DFT results

With r2SCAN+rVV10, we obtain for CHKN2 (potassium hydrogen cyanamide) [P212121] a K0 of 28 GPa.
Calculations on foordite tin niobate with r²SCAN yield a K0 of 112 GPa.
Calculations on Cmcm SnSe(010) on F-43m TiNiSn(100) with r2SCAN+rVV10 with HSE06 band edges yield a valence band discontinuity ΔEv (positive if higher in SnSe) of 0.21 eV and a conduction band discontinuity ΔEc (positive if higher in SnSe) of 0.10 eV.
Calculations on Rb3Sc2UTe6 [C2/m] with r2SCAN+rVV10 yield a Nv at 300 K of 2.2e+20 cm^-3, an E(VB) − E(VB−1) in the spin channel of the valence-band maximum of 0.00 eV and an energy separation between the spin-up and spin-down valence-band maxima of 1.14 eV.
Calculations on HfMo3C2N2 [P3m1] with MACE-MPA-0 (machine-learned potential) yield a formation energy from the elements of -0.33 eV atom⁻¹.
With r2SCAN+rVV10, we obtain for As8Se3 [R-3m] an As 4s partial density of states at the Fermi level per eV per As atom of 0.014, an As 4p partial density of states at the Fermi level per eV per As atom of 0.086 and a Se 4p partial density of states at the Fermi level per eV per Se atom of 0.026.
Calculations on MnGa3Nb11WO36 [P1] with r²SCAN yield a K0 of 102 GPa.
With r2SCAN+rVV10, we obtain for Pt2Te4Cl [R-3m] an average interband ε₂ between 800 and 2500 nm of 20.
With HSE06 with spin–orbit coupling, we obtain for hole-type charge carriers in Mg3Sn2O7 [Cmc21] (remark: The holes are so heavy that they may hop rather than move in bands, which the calculation assumes) a thermopower at 600 K for a doping level of 1e+18 cm⁻³ of 854 μV K⁻¹, a thermopower at 600 K for a doping level of 1e+19 cm⁻³ of 656 μV K⁻¹, a thermopower at 600 K for a doping level of 1e+20 cm⁻³ of 458 μV K⁻¹ and a thermopower at 600 K for a doping level of 1e+21 cm⁻³ of 259 μV K⁻¹.
With r²SCAN, we obtain for Ce2Rh3Ge5 [Ibam] a saturation magnetisation μ_0M_s of 0.015 T and a spin polarization of the density of states at the Fermi level of 6 %.
Calculations on hole-type charge carriers in KZn(BH4)Cl2 [P21/m] with HSE06 with spin–orbit coupling yield a (PF/τ)_max (300 K) of 10 ×10¹⁰ W/(m K² s), a (PF/τ)_max (600 K) of 13 ×10¹⁰ W/(m K² s) and a (PF/τ)_max (900 K) of 14 ×10¹⁰ W/(m K² s).
Calculations on Sc3As2S [P-3m1] with PET-MAD-S 1.6 (machine-learned potential) yield a polycrystalline shear modulus in the Voigt-Reuss-Hill approximation of 58.60 GPa, a Young's modulus E in the Hill approximation of 143.0 GPa, a stiffness matrix element C11 of 161.6 GPa, a stiffness matrix element C12 of 42.89 GPa, a stiffness matrix element C13 of 53.96 GPa and a stiffness matrix element C33 of 142.5 GPa.